{"formula": "triclinic AgBSe₂", "sg": "#2", "case": "n-type carriers", "xc": "r2SCAN + spin-orbit coupling", "(S²σ/τ)_max at T = 300 K [×10¹⁰ W/(m K² s)]": 4.4, "(S²σ/τ)_max at T = 600 K [×10¹⁰ W/(m K² s)]": 13, "(S²σ/τ)_max at T = 900 K [×10¹⁰ W/(m K² s)]": 22}